First-principles data

formula & space group & theory & magnetisation μ_0M computed with the r²SCAN functional [T] \\
\hline
orthorhombic Mn9Co4Po3 & Cmmm, No. 65 & r²SCAN & 0.00 \\